DFT results

[r2SCAN with HSE06's shift] amorphous Sb22Ag9Te69 (remark: a learned potential made the glass): index of refraction at 1550 nm = 5.101
[r2SCAN+rVV10] Y3TeI7 in #156: electric field gradient Vzz at Y = 0.25 ×10²¹ V/m², quadrupole asymmetry parameter for yttrium = 0.05, electric field gradient Vzz at Te = 1.86 ×10²¹ V/m², quadrupole asymmetry parameter for tellurium = 0.00
[r2SCAN+U] calcium vanadium oxide Ca6VO8 in #139: magnetic moment on the vanadium atom = 0.83 Bohr magnetons
[r2SCAN+U] ordered Sr0.5Ca0.5CuO2 in #139: electric field gradient Vzz at O = 12.0 ×10²¹ V/m², quadrupole asymmetry parameter for oxygen = 0.52, magnitude of the O quadrupole coupling constant = 7.43 MHz, highest NQR transition frequency for O = 2.13 MHz